First-principles data

When Ni4Ti3Ge2Si2 [Immm] is calculated with GGA-PBEsol, the cell volume (Z = 2) is 286.8 Å³.